Simulation summary

We ran r²SCAN+U on MoO4W (Cmmm) and found that its unit cell volume is 141.4 Å³ and its number of formula units Z is 2.
When Al4GaInN6 (P3m1) is calculated with DFT-PBE, the conventional cell volume is 140.0 Å³ and the number of formula units Z is 1.
We ran DFT (LDA) on Cd2HgS2Se (P3m1) and found that its unit cell volume is 150.8 Å³, its number of atoms in the cell is 6 and its volume per atom is 25.13 Å³.
When 1T-titanium disulphide is calculated with B3LYP (remark: it relaxed far from the starting structure), the volume of the conventional unit cell is 107.8 Å³, the number of formula units Z is 1 and the volume per atom is 35.92 Å³.
When AlO6Y3 (R3) is calculated with CHGNet 0.3.0 (machine-learned potential), the conventional cell volume (hexagonal axes) is 387.1 Å³ and the number of atoms in the cell is 30.
When AsNa4Sc (P4/nmm) is calculated with DFT-r2SCAN, the cell volume (Z = 4) is 765.4 Å³.
We ran DFT-r2SCAN on MgRu2Sb (Fm-3m) and found that its cell volume V (16 atoms) is 244.3 Å³.
We ran r²SCAN+rVV10 on zinc-blende carborundum and found that its unit cell volume (Z = 4) is 82.40 Å³ and its volume per atom is 10.30 Å³.
We ran r²SCAN+rVV10 on Bi3RhTi (Cmmm) and found that its cell volume (Z = 4) is 505.2 Å³ and its volume per atom is 25.26 Å³.
We ran PET-OMAD-S (machine-learned potential) on AlAu2Ca (R-3m) and found that its volume of the conventional unit cell (hexagonal axes, 12 atoms) is 250.9 Å³.
When AuCo2Cu2In (P3m1) is calculated with MACE-MPA-0 (machine-learned potential), the unit cell volume is 84.90 Å³ and the number of formula units Z is 1.
When O6SnWYb (P4mm) is calculated with PET-OMat-S (machine-learned potential), the unit-cell volume is 126.1 Å³ and the number of atoms in the cell is 9.